{"formula": "bct Sn", "sg": "I4/mmm, No. 139", "xc": "PBE+D3(BJ)", "cell volume V [Å³]": 54.68, "number of atoms in the cell": 2, "volume per atom [Å³]": 27.34}
{"formula": "PbCr5", "sg": "Cmmm, No. 65", "xc": "MACE-MPA-0 (machine-learned potential)", "cell volume V [Å³]": 168.2, "number of atoms in the cell": 12}
{"formula": "GaTlNaI3", "sg": "P21/m, No. 11", "xc": "r2SCAN+rVV10", "cell volume V [Å³]": 435.4, "number of atoms in the cell": 12}
{"formula": "ordered LiGa0.5Al0.5Se2", "sg": "I-4, No. 82", "xc": "HSE", "cell volume V [Å³]": 375.2, "number of atoms in the cell": 16}
{"formula": "NbYO4", "sg": "P2/c, No. 13", "xc": "AM05", "cell volume V (12 atoms) [Å³]": 144.6, "volume per atom [Å³]": 12.05}
{"formula": "ZnCoCa2O6", "sg": "C2/m, No. 12", "xc": "GGA-PBEsol", "cell volume V [Å³]": 213.4, "number of formula units Z": 2, "volume per atom [Å³]": 10.67}
{"formula": "CdSe", "sg": "P63/mmc, No. 194", "xc": "r²SCAN", "cell volume V [Å³]": 92.86, "number of atoms in the cell": 4, "volume per atom [Å³]": 23.22}
{"formula": "PaFeRbO4", "sg": "Imma, No. 74", "xc": "r2SCAN+U", "cell volume V [Å³]": 466.5, "number of atoms in the cell": 28}
{"formula": "PtCu3", "sg": "Pm-3m", "xc": "GGA-PBE", "cell volume V [Å³]": 52.01, "number of formula units Z": 1, "volume per atom [Å³]": 13.00}
{"formula": "CuNi2Y", "sg": "R-3m, No. 166", "xc": "r²SCAN", "cell volume V (hexagonal axes, 12 atoms) [Å³]": 191.2, "volume per atom [Å³]": 15.93}
{"formula": "CaPtIn2", "sg": "Cmcm", "xc": "r²SCAN", "cell volume V (16 atoms) [Å³]": 362.7}
{"formula": "Pt2NbMg", "sg": "P4/mmm, No. 123", "xc": "HSEsol", "cell volume V (4 atoms) [Å³]": 61.60, "volume per atom [Å³]": 15.40}